DFT results

L12 ZrIr3 in Pm-3m
functional: revPBE
unit cell volume: 63.47 Å³
number of atoms in the cell: 4

Cr6Ga3CN2 in P63/mcm
functional: r2SCAN
unit cell volume (Z = 2): 280.1 Å³
volume per atom: 11.67 Å³

Hg2PI2 in P-1
functional: HSE06+D3(BJ)
unit cell volume: 309.8 Å³
number of atoms in the cell: 10

SrWF6 in C2/m
functional: PET-MAD-S 1.6 (machine-learned potential)
remark: doubtful: it relaxed to a cell whose proportions differ from the given one's by over 8%
unit cell volume: 225.7 Å³
number of atoms in the cell: 16

HfW2N3 in P21/m
functional: r2SCAN
unit cell volume (Z = 2): 127.5 Å³

titanium dioxide (TiO2) in Pbcn
functional: r2SCAN
unit cell volume: 497.3 Å³
number of formula units Z: 16

hafnium oxide (HfO2) in Pa-3
functional: PET-OMat-S (machine-learned potential)
unit cell volume (12 atoms): 138.7 Å³

Ta2ZrC3 in I4/mmm
functional: optB88-vdW
unit cell volume: 141.6 Å³
number of atoms in the cell: 12

Ca3LaV4O12 in Pm
functional: r2SCAN+U
unit cell volume (20 atoms): 222.0 Å³

Ti6IrSb in Pm-3
functional: PBE
unit cell volume (Z = 1): 133.7 Å³

Cu2HgSnSSe3 in Cm
functional: r2SCAN
unit cell volume (Z = 2): 380.9 Å³

Co2In3 in P-3m1
functional: PET-OMat-S (machine-learned potential)
unit cell volume (Z = 1): 89.69 Å³

MgPb3I8 in P2/m
functional: PBE+D3(BJ)
unit cell volume (Z = 1): 477.9 Å³
volume per atom: 39.82 Å³

LaNiBi2 in P4/nmm
functional: PBEsol
unit cell volume (Z = 2): 201.8 Å³
volume per atom: 25.23 Å³

Ru2VSi in Fm-3m
functional: r2SCAN
unit cell volume: 205.3 Å³
number of atoms in the cell: 16

TaNbP2 in P3m1
functional: PBEsol
unit cell volume (4 atoms): 75.02 Å³
volume per atom: 18.76 Å³

InAl2As3 in Imm2
functional: r2SCAN
unit cell volume (Z = 2): 294.7 Å³
volume per atom: 24.56 Å³

FeNi3S8 in R-3
functional: MACE-MPA-0 (machine-learned potential)
unit cell volume (hexagonal axes): 510.1 Å³
number of atoms in the cell: 36

marcasite ruthenium diphosphide
functional: PBEsol
unit cell volume (Z = 2): 85.70 Å³
volume per atom: 14.28 Å³

TiCuAg in P63/mmc
functional: EAM (force field)
unit cell volume: 96.60 Å³
number of formula units Z: 2

Sc4Ni4GaSi3 in P2/m
functional: PET-OMat-S (machine-learned potential)
unit cell volume: 174.0 Å³
number of formula units Z: 1

PdGeTe in F-43m
functional: HSE06
unit cell volume: 263.2 Å³
number of formula units Z: 4

Ag5Ga3 in P-4m2
functional: r2SCAN
unit cell volume (Z = 1): 135.4 Å³

YAuZn11 in C2/m
functional: r2SCAN
unit cell volume (Z = 2): 403.0 Å³